## ilmenite-type TlSbO3
r²SCAN+rVV10 results
phonon entropy Sph(50 K): 22.0 J/(mol K)
phonon entropy Sph(100 K): 48.5 J/(mol K)
phonon entropy Sph(200 K): 92.5 J/(mol K)
phonon entropy Sph(298 K): 128.0 J/(mol K)
phonon entropy Sph(600 K): 203.5 J/(mol K)
phonon entropy Sph(1000 K): 264.5 J/(mol K)

## AuTa8 [I4/mmm, #139]
DFT (r2SCAN) results
energy above the convex hull: 0.0 meV atom⁻¹
cohesion energy: 7.51 eV/atom
DOS(EF): 0.69 per eV per atom
unrenormalised electronic heat capacity coefficient: 14.58 mJ/(mol K²)
crystal density: 16.97 g/cm^3
spin-orbit-corrected formation energy per atom: -0.075 eV/atom

## La2Co14B [P42/mnm]
DFT (r2SCAN) results
energy above the convex hull: 31 meV atom⁻¹
cohesion energy: 4.77 eV/atom
DOS(EF): 0.82 per eV per atom
unrenormalised electronic heat capacity coefficient: 32.6 mJ/(mol K²)
crystal density: 8.33 g/cm^3

## InHf3CN [P-3m1, #164]
DFT (r2SCAN) results
energy above the convex hull: 44 meV atom⁻¹
cohesion energy: 6.79 eV/atom
DOS(EF): 0.30 per eV per atom
unrenormalised electronic heat capacity coefficient: 4.26 mJ/(mol K²)
crystal density: 12.12 g/cm^3
spin-orbit-corrected formation energy per atom: -1.143 eV/atom

## Rh2ZrLa [P4/mmm, #123]
DFT (r2SCAN) results
energy above the convex hull: 96 meV atom⁻¹
cohesion energy: 5.87 eV/atom
DOS(EF): 0.71 per eV per atom
unrenormalised electronic heat capacity coefficient: 6.68 mJ/(mol K²)
crystal density: 8.99 g/cm^3

## Ni3Al4 with Fe on 7 of 24 Ni sites and Zn on 13 of 32 Al sites
DFT (r2SCAN) results
remark: it fails the test of stability
volumetric change from elements to compound: -2.19 %
ΔfH: -0.321 eV/atom
decomposition energy (compound minus competing phases): 0.12 eV/atom

## Ag2RhCa8 [C2/m, #12]
DFT (r2SCAN) results
energy above the convex hull: 57 meV atom⁻¹
cohesion energy: 2.72 eV/atom
DOS(EF): 0.76 per eV per atom
unrenormalised electronic heat capacity coefficient: 19.6 mJ/(mol K²)
crystal density: 2.86 g/cm^3

## Ir5Ge7 [I4mm, #107]
DFT (r2SCAN) results
energy above the convex hull: 67 meV atom⁻¹
cohesion energy: 5.50 eV/atom
DOS(EF): 0.44 per eV per atom
unrenormalised electronic heat capacity coefficient: 12.6 mJ/(mol K²)
crystal density: 12.34 g/cm^3
spin-orbit-corrected formation energy per atom: -0.249 eV/atom

## PdSiSe3 [C2/m, #12]
r²SCAN+rVV10 results
constant-volume heat capacity (Cv, 50 K): 38.0 J/(mol K)
constant-volume heat capacity (Cv, 100 K): 72.5 J/(mol K)
constant-volume heat capacity (Cv, 200 K): 102.5 J/(mol K)
constant-volume heat capacity (Cv, 298 K): 113.5 J/(mol K)
constant-volume heat capacity (Cv, 600 K): 121.5 J/(mol K)
constant-volume heat capacity (Cv, 1000 K): 123.5 J/(mol K)

## Cu2Pt2Co [P-3m1, #164], -2.4% uniaxial strain along [0001]
PBEsol+DMFT results
electronic specific heat coefficient: 62.55 mJ/(mol K²)

## Fe2CoRh [P4/mmm]
DFT (r2SCAN) results
energy above the convex hull: 11 meV atom⁻¹
cohesion energy: 5.09 eV/atom
DOS(EF): 0.65 per eV per atom
unrenormalised electronic heat capacity coefficient: 6.12 mJ/(mol K²)
crystal density: 9.14 g/cm^3

## Co2ReSi [Fm-3m, #225]
PBEsol+DMFT results
electronic specific heat coefficient: 20.432 mJ/(mol K²)

## IrCo5Ti6 [Immm, #71]
DFT (r2SCAN) results
energy above the convex hull: 0.0 meV atom⁻¹
cohesion energy: 5.43 eV/atom
DOS(EF): 0.61 per eV per atom
unrenormalised electronic heat capacity coefficient: 17.3 mJ/(mol K²)
crystal density: 7.84 g/cm^3
spin-orbit-corrected formation energy per atom: -0.521 eV/atom

## Pu2USr3P6 [C2/m, #12]
r²SCAN+rVV10 results
energy above the convex hull: 0.0 meV atom⁻¹
cohesion energy: 4.73 eV/atom
DOS(EF): 0.69 per eV per atom
unrenormalised electronic heat capacity coefficient: 19.7 mJ/(mol K²)
crystal density: 6.31 g/cm^3
spin-orbit-corrected formation energy per atom: -1.377 eV/atom

## RhBa2O4 [I4_1/acd, #142]
DFT (r2SCAN) results
constant-volume heat capacity (Cv, 50 K): 35.7 J/(mol K)
constant-volume heat capacity (Cv, 100 K): 81.9 J/(mol K)
constant-volume heat capacity (Cv, 200 K): 130.9 J/(mol K)
constant-volume heat capacity (Cv, 298 K): 151.2 J/(mol K)
constant-volume heat capacity (Cv, 600 K): 168.0 J/(mol K)
constant-volume heat capacity (Cv, 1000 K): 172.2 J/(mol K)

## Al6VHf [P4/mmm, #123]
PBEsol+DMFT results
electronic specific heat coefficient: 6.960 mJ/(mol K²)